Compound, Symmetry, Theory, Remark, Formation energy [eV per atom], experiment
Al3Zr4, P6/mmm, PBE, -, -0.5, -
CuBaP, P-6m2, r2SCAN+rVV10, -, -0.9, -
PtIrCeB, P3212, PBE, -, -0.8, -
CdB21N21, P-6, r2SCAN+D4, -, -1.3, -
CuPt2Ta, Pmmn, PBE, -, -0.6, -
BaGaSn, P3m1, r2SCAN+rVV10, -, -0.7, -
IrHg2, P4/mmm, LDA, -, 0.1, -
ordered K0.75Li1.25S, P-43m, LDA, -, -1.1, -
PdNa2C2, P-3m1, r2SCAN, -, 0.0, -
OsNi2W2Si, Cmcm, r2SCAN, -, -0.2, -
WC-type tungsten mononitride, -, LDA, doubtful: it includes the strain energy of another functional's geometry, -0.5, "formation enthalpy -24.5 kJ/mol (δ, WC-type, 298 K)"
Pd2CdZn, P4/mmm, PBEsol, -, -0.5, -
SnAlInCl6, Pna21, HSEsol, -, -1.3, -
cesium tin chloride (CsSnCl3), R-3c, r2SCAN+rVV10, -, -1.7, -
CsGaTe2, C2/c, r2SCAN+rVV10, -, -0.9, -
AlVO4, C2/m, r2SCAN, -, -2.8, -
LiKSiS3, P21/c, r2SCAN, -, -1.2, -
Al2AgTi, P-6m2, PET-OMat-S (machine-learned potential), -, -0.2, -
In2PAs, R-3m, LDA, doubtful: it includes the strain energy of another functional's geometry, -0.1, -
Ti3Co2Ni2Be5, C2/m, PBEsol, -, -0.3, -
VCa4O5, R-3m, r2SCAN+U, -, -3.0, -
TiMoC, I41md, PBEsol, -, -0.5, -
RhNaO2, P63/mmc, r2SCAN, -, -1.3, -
BeKCl3, R3m, HSE06, -, -1.8, -